Simulation summary

Q: What does DFT (r2SCAN) give for PtCu3 (Pm-3m)?
A: The vibrational entropy (50 K) is 12.8 J/(mol K), the vibrational entropy (100 K) is 46.0 J/(mol K), the vibrational entropy (200 K) is 100.8 J/(mol K), the vibrational entropy (298 K) is 137.6 J/(mol K), the vibrational entropy (600 K) is 205.6 J/(mol K) and the vibrational entropy (1000 K) is 256.0 J/(mol K).

Task: estimate the DFT (r2SCAN) result for amorphous Ni68Si27Ta5 (remark: a learned potential made the glass).
Answer: states at Fermi level 0.56 per eV per atom and bare Sommerfeld coefficient 1.6 ×10⁻⁴ k_B/K per atom